HSE06 + spin-orbit coupling run on hexagonal LuPdAs (lutetium palladium arsenide) in #189 finished: σ/τ (undoped, 300 K) = 39 ×10¹⁸ per Ω m s, σ/τ (undoped, 600 K) = 43 ×10¹⁸ per Ω m s, σ/τ (undoped, 900 K) = 49 ×10¹⁸ per Ω m s
r²SCAN run on monoclinic Sr2AuGe2 (strontium gold germanide) in #12 finished: unscreened Drude ħω_p = 2.58 eV, lowest unscreened intraband plasma energy over electric-field directions = 1.61 eV, lowest plasmon energy = 12.35 eV, solar absorptivity of the opaque material = 57 %, luminous transmittance of a 10 nm thick film = 32 %, spectral width of the indefinite-permittivity range = 0.00 eV